Simulation summary

| Crystal | Space group | Case | lab value | Theory | Remark | Result |
|---|---|---|---|---|---|---|
| intermetallic CaRu$_{2}$Al$_{10}$ (110) surface | Cmcm | terminated by a half layer of Al over 2 Al | - | r2SCAN | - | surface energy γ̄ (mean of top and bottom surfaces) 1.58 J m-2; mean tensile surface stress τ (in-plane average) 1.4 N/m |
| B31AsN32 | Imm2 | - | - | DD-RSH-CAM with spin-orbit coupling | - | calculated E$_{gap}$ 2.11 eV |
| GaCuTeSe | I2$_{1}$2$_{1}$2$_{1}$ | electrons in the conduction band | - | HSE06 + spin-orbit coupling | - | Seebeck coefficient at 600 K and a carrier concentration of 1e+18 cm⁻³ -322 μV/K; Seebeck coefficient at 600 K and a carrier concentration of 1e+19 cm⁻³ -154 μV/K; Seebeck coefficient at 600 K and a carrier concentration of 1e+20 cm⁻³ -93 μV/K |
| CaAg(010) (Cmcm) on top of HfO$_{2}$(100) (P4$_{2}$/nmc) | - | - | - | r²SCAN+rVV10 with HSE06 band edges | this method failed a lab check: a barrier's change between two metals on one substrate | barrier height Φ$_{Bn}$ 1.60 eV; barrier height Φ$_{Bp}$ 4.71 eV |
| Tb$_{2}$O$_{2}$Te | I4/mmm | - | - | r2SCAN | - | average longitudinal optical (LO) phonon energy 32 meV |
| SnGeS$_{2}$ | P2$_{1}$/m | - | - | r²SCAN+rVV10 shifted to the HSE06 gap | - | calculated excess of the optical onset over the energy gap 0.49 eV; optical absorption edge at 10 μm⁻¹ (direct transitions only) 2.20 eV; α at 589 nm (direct transitions only) 7.8 per μm; limiting efficiency of a 0.5-micrometre-thick solar cell based on the direct absorption spectrum 19.2 % |
| intermetallic Ba$_{5}$Ca | P4/mmm | - | - | r2SCAN | - | K 9.3 GPa |
| MgSb$_{4}$Te$_{7}$ | P$\bar{3}$m1 | - | - | r²SCAN+rVV10 | - | electron effective mass in the ab plane 0.38 mₑ; effective electron mass in the c direction 1.2 mₑ |
| HfNiPt2 | P4/mmm | - | - | r2SCAN | - | formation energy from the elements -0.96 eV/atom |
| Sc$_{0.233}$Y$_{0.767}$Si | Cmcm | random solid solution | - | r2SCAN | - | mixing enthalpy 20.1 meV/atom; enthalpic interaction parameter 0.224 eV per shared site; density ρ 4.24 g cm⁻³; volume in excess of the Vegard's law prediction 0.3 % |
| CrWF7 | P-1 | - | - | r²SCAN+U+rVV10 | - | maximum magnetic moment on an individual atom 2.44 μB; magnetization 0.00 T; energy of the lowest non-ferromagnetic order relative to the ferromagnetic state -7 meV per magnetic atom |
| C$_{12}$H$_{10}$ClN$_{3}$O$_{4}$ | P$\bar{1}$ | - | - | r²SCAN+rVV10 | - | m$_{e}$* 16.00 mₑ |
| intermetallic CaY$_{2}$Pd | P4/mmm | - | - | HSE06 | - | mean density of states in a window of roughly ±0.2 eV centred on E$_{F}$ 0.720 states/eV per atom |
| Hf$_{0.76}$Sc$_{0.18}$Zr$_{0.06}$O$_{1.91}$ glass | - | - | - | r²SCAN with HSE06's shift | a learned potential made the glass | calculated Tauc gap energy E$_{T}$ 5.271 eV; real part of the refractive index at 633 nm 2.112 |
| Ra3V2S8 | R-3m | - | - | r²SCAN+rVV10 | - | atomic volume 27.1 Å3/atom |
| open-framework Si (Si24) | - | In at a substitutional site, Wyckoff position 8f (0, 0.24, 0.05), at the chemical potential limit most favorable to the defect | - | r²SCAN with HSE06 band edges | - | ΔH$_{f}$ (E$_{F}$ = E$_{VBM}$ + E$_{g}$/2) 1.11 eV |
| W$_{4}$B$_{3}$C$_{3}$ | C2/m | 2/2 superlattice | - | PBEsol | - | formation energy from the elements 0.25 eV/atom |
| TaVO$_{4}$ (tantalum vanadium oxide) | P$\bar{4}$2$_{1}$m | (110)-oriented surface | - | r²SCAN+rVV10 | - | surface ionisation energy 5.34 eV |
| Ga$_{2}$ZnGeN$_{4}$ | Cmc2$_{1}$ | temperature: 300 | - | HSE06 | - | c-axis κ$_{l}$ at T = 300 K obtained by solving the BTE at the HSE06 level 104.15 W/m-K |
| AlGa4NP4 | P1 | -2.4% biaxial strain in the (001) plane | - | HSE06 | - | calculated E$_{gap}$ 2.11 eV |
| Rb$_{2}$CdO$_{2}$ (rubidium cadmium oxide) | Ibam | - | - | HSE06 | without LO-TO splitting | highest-frequency Γ mode without LO–TO splitting 430 1/cm |
| Ca$_{7}$Sn$_{4}$VSe$_{16}$ (calcium tin vanadium selenide) | C2/m | - | - | HSEsol | - | calculated E$_{gap}$ 1.06 eV |
| MgCdHg$_{2}$Se$_{4}$ (magnesium cadmium mercury selenide) | P3m1 | - | - | PET-OMAD-S+D3(BJ) (machine-learned potential) | - | formation energy from the elements -0.47 eV/atom |
| Ba$_{2}$LuBiO$_{6}$ (barium lutetium bismuth oxide) | C2/m | - | - | sX-LDA | - | calculated E$_{gap}$ 3.41 eV |
| Ti$_{3}$ScSb$_{2}$P$_{2}$ | P3m1 | - | - | HSE06 | - | atomic volume 18.5 Å3/atom |
| brandtite (Ca$_{2}$Mn(AsO$_{4}$)$_{2}$·2H$_{2}$O) | - | - | - | r²SCAN+U | - | formation energy from the elements -1.97 eV/atom |
| CeMnSi$_{2}$ (cerium manganese silicide) | Cmcm | - | - | r2SCAN | - | absorption cross section per unit volume of a small sphere in water from 400 to 700 nm 13 μm²/μm³; absorption cross section per unit volume of a small sphere in water from 700 to 1350 nm 5.3 μm²/μm³ |
| FeBa$_{2}$SbS$_{5}$ | Pnma | - | - | r²SCAN+rVV10 | - | absolute local spin moment on Fe including SOC 3.46 μB |
| Cs$_{2}$AmS$_{3}$ (cesium americium sulfide) | C2/m | - | - | r²SCAN+rVV10 | - | closest Am–S contact distance 2.75 Å; closest Cs–S contact distance 3.26 Å |
| MoF$_{5}$ (molybdenum fluoride) | C2/c | - | - | r²SCAN+rVV10 | - | maximum spin magnetic moment on a single atom 0.576 μB |
| SrFeO$_{3}$ (strontium iron oxide) | C222$_{1}$ | - | SrFeO3 (perovskite, Pm-3m): density 5.488 g/cm³ (from unit-cell volume) | r²SCAN+U | - | E$_{hull}$ 47 meV/atom; density ρ 5.26 g cm⁻³ |
| C$_{10}$H$_{16}$Cl$_{3}$N$_{5}$Os | C2/c | - | - | r²SCAN+rVV10 | - | E$_{hull}$ 255 meV/atom; cohesive energy of the solid 4.48 eV/atom; density ρ 2.27 g cm⁻³; ΔH$_{f}$ (incl. SOC) -0.166 eV/atom |